DFT results

formula, symmetry, method, result
C8H4N4S2, P21/c, r2SCAN+rVV10, effective hole mass 13° away from the [10−1] direction 1.6 m_0; valence-band hole effective mass at an angle of 28° to the reciprocal axis a* 3.0 m_0; hole effective mass along the b axis 3.0 m_0
monoclinic CeTaO4Br, "C2/m, monoclinic", DFT-r2SCAN, mh* (∥ c) 0.41 m_0
Na2AgAlAs2, Ibam, DFT-r2SCAN, mh* (∥ c) 0.15 m_0; hole effective mass along the a axis 0.44 m_0; hole effective mass along the b axis 2.4 m_0
tetragonal Cs2TlSn2Br7, "I4/mmm, tetragonal", r2SCAN+rVV10, effective mass of holes in the a–b plane 0.12 m_0
monoclinic Cs2SrV2O7, "C2/c, monoclinic", DFT-r2SCAN, hole effective mass at 2° from the a axis 5.9 m_0; hole effective mass along the b axis 6.7 m_0
monoclinic InIrCl6, "C2, monoclinic", r2SCAN+rVV10, hole effective mass along the a axis 1.5 m_0; effective hole mass along the ab-plane normal 2.3 m_0; hole effective mass along the b axis 7.4 m_0
hexagonal perovskite Ba3MgRu2O9, -, DFT-r2SCAN, effective mass of holes in the a–b plane 6.1 m_0; mh* (∥ c) 2.6 m_0
rhombohedral TlCeS2, "R-3m, rhombohedral", r2SCAN+rVV10, effective mass of holes in the a–b plane 22 m_0